{"formula": "amorphous Si68B32 oxynitride with 50% N", "xc": "r2SCAN+rVV10", "remark": "a learned potential made the glass", "harmonic specific heat at 100 K [J/g·K]": 0.219, "harmonic specific heat at 150 K [J/g·K]": 0.375, "harmonic specific heat at 200 K [J/g·K]": 0.517, "harmonic specific heat at 250 K [J/g·K]": 0.641, "harmonic specific heat at 300 K [J/g·K]": 0.749, "harmonic specific heat at 400 K [J/g·K]": 0.916}
{"formula": "GeSiTeSe glass (atomic ratio Ge:Si:Te:Se = 11:5:68:16)", "xc": "r2SCAN+rVV10", "remark": "a learned potential made the glass", "harmonic specific heat at 500 K [J/g·K]": 0.226, "harmonic specific heat at 600 K [J/g·K]": 0.227}
{"formula": "Si22.5Zn12.8Sr3.5O61.2 glass", "xc": "r2SCAN+rVV10", "remark": "a learned potential made the glass", "harmonic specific heat at 100 K [J/g·K]": 0.255, "harmonic specific heat at 150 K [J/g·K]": 0.371, "harmonic specific heat at 200 K [J/g·K]": 0.464, "harmonic specific heat at 250 K [J/g·K]": 0.539, "harmonic specific heat at 300 K [J/g·K]": 0.600, "harmonic specific heat at 400 K [J/g·K]": 0.689}
{"formula": "Si20.1Al11.1P3.5O65.4 glass", "xc": "r2SCAN+rVV10", "remark": "a learned potential made the glass", "harmonic specific heat at 100 K [J/g·K]": 0.261, "harmonic specific heat at 150 K [J/g·K]": 0.416, "harmonic specific heat at 200 K [J/g·K]": 0.547, "harmonic specific heat at 250 K [J/g·K]": 0.657, "harmonic specific heat at 300 K [J/g·K]": 0.748, "harmonic specific heat at 400 K [J/g·K]": 0.886}
{"formula": "SbS glass (atomic ratio Sb:S = 57:43)", "xc": "r2SCAN+rVV10", "remark": "a learned potential made the glass", "harmonic specific heat at 500 K [J/g·K]": 0.294, "harmonic specific heat at 600 K [J/g·K]": 0.295}
{"formula": "amorphous Hf64Lu30Ti6 oxide", "xc": "r2SCAN+rVV10", "remark": "a learned potential made the glass", "harmonic specific heat at 100 K [J/g·K]": 0.119, "harmonic specific heat at 150 K [J/g·K]": 0.175, "harmonic specific heat at 200 K [J/g·K]": 0.218, "harmonic specific heat at 250 K [J/g·K]": 0.251, "harmonic specific heat at 300 K [J/g·K]": 0.274, "harmonic specific heat at 400 K [J/g·K]": 0.304}
{"formula": "GeSbSe glass (atomic ratio Ge:Sb:Se = 22:42:36)", "xc": "r2SCAN+rVV10", "remark": "a learned potential made the glass", "harmonic specific heat at 500 K [J/g·K]": 0.257, "harmonic specific heat at 600 K [J/g·K]": 0.259}
{"formula": "amorphous Ge30As28Si12Se30", "xc": "r2SCAN+rVV10", "remark": "a learned potential made the glass", "harmonic specific heat at 500 K [J/g·K]": 0.347, "harmonic specific heat at 600 K [J/g·K]": 0.350}